Calculated properties

Crystal  Space group  Theory  Remark  Total magnetic moment per formula unit [μB]
Bi2 Cu1 F8  C2/m  PBEsol  another spin order may be lower  1.00